Simulation summary

α-MnO2 / DFT (HSE06) / HSE06 generalized Kohn–Sham gap underlying the G₀W₀ calculation: 3.04 eV
Mg1 O4 Ti2 in I4_1/a, no. 88 / DFT (HSE06) / HSE06 generalized Kohn–Sham gap underlying the G₀W₀ calculation: 1.77 eV